r²SCAN with HSE06 band edges predicts that magnesium at the scandium position (Mg_Sc) in YScO2Se (space group P21/m, monoclinic) (remark: further charges may be stable) has a transition level above valence band (0/-1) of 0.38 eV and a transition level below conduction band (0/-1) of 2.86 eV.